1. LiAgNb2O6 (Cc), gap: HSE06, wavelength: 1310, thickness: 500: r²SCAN+rVV10 with independent particles and HSE06's gap, at 1310 nm n at 1310 nm (for ħω < direct Eg) 2.33, Δn at 1310 nm (for hν < direct Eg) 0.054